Simulation summary

anatase-type ZrO$_2$ in I4$_1$/amd, No. 141 | r²SCAN | lowest optical phonon at the zone centre (negative if imaginary): 136.6 cm⁻¹ | lattice thermal conductivity along the c axis at 300 K: 9.172 W/(m K) [expt.: ZrO2 (phase not stated): thermal conductivity 0.0195 W/(cm K), or 1.95 W/(m K) (ceramic, 298 K)]
CdCo2P2 in I4/mmm, -0.75% biaxial strain in the (100) plane | HSE | lowest optical phonon at the zone centre (negative if imaginary): 125.4 cm⁻¹